| compound | space group | system | theory | calculated energy gap [eV] | experiment |
|---|---|---|---|---|---|
| C6H12N10O3 | P-1, No. 2 | - | HSE | 5.41 | - |
| CoTe6O13 | P-1 | - | HSE | 3.92 | - |
| Y5NiSe4 | I4/m | (001) surface, 11.4 Å film | GGA-PBEsol | 0.00 | - |
| PdAu4 | Immm | - | GGA-PBEsol | 0.00 | - |
| Ca2MgZn2 | Immm, No. 71 | - | r²SCAN | 0.00 | - |
| CdSnO3 | P2_1/m, No. 11 | -0.75% uniaxial strain along [010] | HSE | 2.44 | unstrained CdSnO3 (perovskite): band gap 3.0 eV |
| rock-salt CdO | - | - | HSE | 0.90 | optical gap 2.3 eV (undoped) |
| Bi2O2Te0.125Se0.875 | I4/mmm, No. 139 | configurationally random alloy | HSE | 0.95 | - |